Simulation summary

Compound & Space group & Functional & Ca 3d projected DOS at the Fermi level (states/eV per Ca atom) & Pd 4d projected DOS at the Fermi level (states/eV per Pd atom) & Pt 5d projected DOS at the Fermi level (states/eV per Pt atom) & Si 3p projected DOS at the Fermi level (states/eV per Si atom) \\
\hline
CaPdPt2Si2 & P-3m1 & r²SCAN & 0.30 & 0.22 & 0.21 & 0.37 \\